When Na3GeTe3 (P21/c) is calculated with HSE, the theoretical band gap is 2.1 eV. When K2NaMnF6 (I4/mmm) is calculated with r2SCAN+U, the mean electron mass is 5.00 m_e. We ran PBE+U on CsCoTiO4 (Cm) and found that its energy of formation is -2.4 eV/atom. We ran r2SCAN+U on LiPbVCl6 (P312) and found that its electrons per atom (filled shells, Pb 6s) is 2.0, its band centre from the valence band top (filled shells, Pb 6s) is -6.31 eV, its electrons per atom (filled shells, Pb 6p) is 1.2, its electrons per atom (filled shells, V 3d) is 3.4, its band centre from the valence band top (filled shells, V 3d) is -1.84 eV and its electrons per atom (filled shells, Cl 3p) is 5.5. When the (131) surface of YCoGe2 (Cmcm) (no spin) is calculated with r²SCAN, the surface energy is 1.2 J/m2. We ran r2SCAN+D3(BJ) on TiMoSSe3 (P3m1) (+1.6% biaxial strain in the (0001) plane, other dimensions held) and found that its lowest optical phonon at the zone centre (negative if imaginary) is 24.21 cm⁻¹. We ran HSE06 with spin–orbit coupling on the junction between InP and InGaP (In fraction 0.75), coherently strained to (001)-oriented In0.75Ga0.25P and found that its electron barrier from the first layer into the second is 0.0728 eV, its hole barrier from the first layer into the second is 0.0838 eV, its theoretical first layer's gap is 1.41 eV and its theoretical second layer's gap is 1.57 eV. When K2PaBr2Cl4 (I4/mmm) is calculated with r2SCAN+rVV10, the theoretical least direct gap is 1.26 eV and the theoretical band gap with spin-orbit coupling is 1.08 eV. We ran HSE06 with spin–orbit coupling on CdZnTe2 (R3m) and found that its undoped Seebeck coefficient (900 K) is -483 μV/K. When Co2Sn3Pb (Fmm2) (at 4 GPa) is calculated with GGA-PBEsol, the lowest optical phonon at the zone centre (negative if imaginary) is 99.57 cm⁻¹. We ran r2SCAN+rVV10 on C18H46Cl2N2O2Si2 (P-1) and found that its volume is 9 Å³/atom. We ran r²SCAN on BaRuOF4 (Pbcm) and found that its mean phonon frequency (Ba) is 91 cm-1, its mean phonon frequency (Ru) is 268 cm-1, its mean phonon frequency (O) is 451 cm-1 and its mean phonon frequency (F) is 283 cm-1. When electrons in SrTeO3 (P21/c) is calculated with r2SCAN with spin–orbit coupling, the Seebeck coefficient at 600 K (doping 1e+18 per cm³) is -647 μV/K, the Seebeck coefficient at 600 K (doping 1e+19 per cm³) is -449 μV/K, the Seebeck coefficient at 600 K (doping 1e+20 per cm³) is -253 μV/K and the Seebeck coefficient at 600 K (doping 1e+21 per cm³) is -87 μV/K. We ran optB88-vdW on SnPtS4 (P2/m) and found that its volume is 21 Å³/atom. We ran r2SCAN+rVV10 on NbPdS3 (C2/m) and found that its energy of formation is -0.9 eV/atom. We ran r2SCAN+rVV10 on SrCaSn2Cl8 (P-1) and found that its theoretical band gap is 3.7 eV.